DFT results

* yttrium platinum boride YPt<sub>2</sub>B in P6<sub>2</sub>22, (10-11) slab, top layer Y, then YPt: r²SCAN E<sub>vac</sub> − E<sub>F</sub> 2.8 eV